Ir(SH)S [No. 160] by r2SCAN+rVV10 shifted to the HSE06 gap -> refractive index extrapolated to infinite wavelength 2.76, ion-clamped dielectric constant 7.61, refractive index at a wavelength of 589 nm 2.99, Δn(λ → ∞) 0.252, Δn(589 nm) 0.294, E_onset (direct absorption, α = 1/μm) 2.61 eV
Lu2Si2O7 [No. 12], Ba dopant on a Lu site (Ba_{Lu}), 1 in 6 by r²SCAN -> total magnetic moment per cell 1 μB, max. atomic spin moment ms 0.159 μB